When cubic perovskite BaRuO3 in Pm-3m is calculated with DFT (r2SCAN), the unit-cell volume (5 atoms) is 64.70 Å³ and the volume per atom is 12.94 Å³. We ran PET-MAD-S 1.6 (machine-learned potential) on In₁₀Sb₃PAs₆ in P1, no. 1 and found that its unit-cell volume is 598.6 Å³ and its number of atoms in the cell is 20. When Ca₃Mg₄ in I4/mmm, no. 139 is calculated with DFT (r2SCAN), the unit-cell volume (14 atoms) is 423.1 Å³. When orthorhombic OsB2 in Pmmn is calculated with HSE06+D3, the unit-cell volume is 52.92 Å³ and the number of atoms in the cell is 6. We ran DFT (r2SCAN) on YFe₂Co₃ in P6/mmm, no. 191 and found that its unit-cell volume is 85.02 Å³, its number of formula units Z is 1 and its volume per atom is 14.17 Å³. When Si₂GeC in Ama2, no. 40 is calculated with GFN1-xTB (tight binding), the unit-cell volume (Z = 4) is 264.8 Å³. When double perovskite Ca₂FeSbO₆ is calculated with r2SCAN+U, the unit-cell volume (20 atoms) is 233.6 Å³ and the volume per atom is 11.68 Å³. We ran PET-OMat-S (machine-learned potential) on PtNiGeSi in P4mm, no. 99 and found that its unit-cell volume is 56.47 Å³ and its number of formula units Z is 1. When Gd₂ScAs₂ in P4/mbm, no. 127 is calculated with DFT (PBE), the unit-cell volume (Z = 2) is 233.9 Å³. When Zr₈Ni₂AlGa in P422, no. 89 is calculated with DFT (r2SCAN), the unit-cell volume is 234.5 Å³ and the number of atoms in the cell is 12. When K₂SiAs₂ in Ibam, no. 72 is calculated with rev-vdW-DF2, the unit-cell volume (Z = 4) is 595.2 Å³ and the volume per atom is 29.76 Å³. We ran r2SCAN+rVV10 on ZrSe₂S in P2₁/m, no. 11 and found that its unit-cell volume (Z = 2) is 182.0 Å³ and its volume per atom is 22.75 Å³. When LiAlSi₂O₆ in C2/c, no. 15 is calculated with hybrid DFT (HSE06), the unit-cell volume (40 atoms) is 390.4 Å³. When HgZn₇S₆Se₂ in P3m1, no. 156 is calculated with Stillinger-Weber (force field), the unit-cell volume (16 atoms) is 339.8 Å³ and the volume per atom is 21.24 Å³. We ran hybrid DFT (HSE06) on LuTi2O5F in Pnma and found that its unit-cell volume is 401.0 Å³ and its number of atoms in the cell is 36. We ran DFT (LDA) on Pt₆Te₅S in R32, no. 155 and found that its unit-cell volume (hexagonal axes, 36 atoms) is 723.1 Å³ and its volume per atom is 20.09 Å³. When FeNb₂TeS₅ in Cm, no. 8 is calculated with r2SCAN+rVV10, the unit-cell volume (Z = 2) is 370.0 Å³. When ZrTiSe₄ in P2/m, no. 10 is calculated with PBE+D3(BJ), the unit-cell volume is 133.5 Å³, the number of formula units Z is 1 and the volume per atom is 22.25 Å³. When Al₅As₂Sb₃ in R3m, no. 160 is calculated with PET-OMAD-S (machine-learned potential), the unit-cell volume (hexagonal axes, 30 atoms) is 796.8 Å³. We ran MACE-MPA-0 (machine-learned potential) on Al7P5As2 in R3m and found that its unit-cell volume (hexagonal axes, Z = 3) is 899.2 Å³. We ran DFT (r2SCAN) on Hf₂CuAl₃ in R3̄m, no. 166 and found that its unit-cell volume (hexagonal axes) is 295.4 Å³ and its number of formula units Z is 3. We ran MACE-MPA-0 (machine-learned potential) on TaSi in Cmmm, no. 65 and found that its unit-cell volume (Z = 2) is 62.02 Å³. We ran PET-OMat-S (machine-learned potential) on AuMg in P6₃/mmc, no. 194 and found that its unit-cell volume (4 atoms) is 85.52 Å³. We ran SevenNet-0 (machine-learned potential) on TeSnO4 in Cmmm and found that its unit-cell volume is 163.8 Å³, its number of atoms in the cell is 12 and its volume per atom is 13.65 Å³. When TaNbMoBAs in Cmcm, no. 63 is calculated with r2SCAN+rVV10, the unit-cell volume is 291.4 Å³, the number of atoms in the cell is 20 and the volume per atom is 14.57 Å³. When Lu₃CuAg₂O₆ in C2/m, no. 12 is calculated with SevenNet-0 (machine-learned potential), the unit-cell volume (24 atoms) is 371.1 Å³. When WRuSi in F4̄3m, no. 216 is calculated with DFT (PBEsol), the unit-cell volume is 192.1 Å³ and the number of formula units Z is 4. We ran PBE+D3(BJ) on TaBiI in P3m1, no. 156 and found that its unit-cell volume (3 atoms) is 79.56 Å³ and its volume per atom is 26.52 Å³. We ran hybrid DFT (HSE06) on LaTiRh2Zn in I-4m2 and found that its unit-cell volume is 189.3 Å³ and its number of formula units Z is 2. We ran DFT (PBEsol) on BaSrRu₂O₆ in P4/mmm, no. 123 and found that its unit-cell volume (10 atoms) is 122.9 Å³. We ran rev-vdW-DF2 on WNbSe₃Te in P3m1, no. 156 and found that its unit-cell volume is 134.0 Å³ and its number of atoms in the cell is 6. When Fe3Co3Pt in I4mm is calculated with EAM (force field) (remark: doubtful: it relaxed to a cell whose proportions differ from the given one's by over 8%), the unit-cell volume is 160.4 Å³, the number of formula units Z is 2 and the volume per atom is 11.46 Å³.